Computed values

## alpha-phosphorus heptasulfide, scheme: MBD, parts: molecules
HSE06+TS (on r²SCAN+rVV10's structures) results
lattice energy in HSE06+TS: 116.0 kJ/mol